First-principles data

Calculations on RhIr3Si4 [Pm] with r2SCAN meta-GGA yield a compression modulus of 230 GPa.